formula, space group, theory, remark, result
TiV2CN2, P3m1, GGA-PBEsol, another spin order may be lower, total magnetic moment per formula unit 0.60 μB
Fe3CoPtNi, P4mm, rMS-RPBEl, another spin order may be lower, total spin moment 11.67 μB per formula unit
ZrSe2S, P21/m, HSE, -, magnetic moment 0.00 μB/formula unit
KSrCaNF2, P21/m, r²SCAN, -, magnetic moment per formula unit 0.00 μB
K2AgFeF6, I4/mmm, PBE+U, -, magnetic moment 0.00 μB/formula unit
FeScO3, P63/mmc, r²SCAN+U, -, total spin moment 0.00 μB/formula unit
KFe12As6, P-31m, r²SCAN, -, net moment 30.40 μB per formula unit
Zr3ReOsSi2, I41md, r²SCAN, -, total magnetic moment per formula unit 0.00 μB
Sc4ZrN4, R-3m, r²SCAN, -, net moment per formula unit 0.00 μB
KFeS2O8, C2/m, r²SCAN, -, total magnetic moment 0.00 μB per formula unit
NbGe, Cmcm, r²SCAN, -, total spin moment 0.00 μB/formula unit
V36MoRh17C18, P-6m2, r²SCAN, -, net moment 0.00 μB/formula unit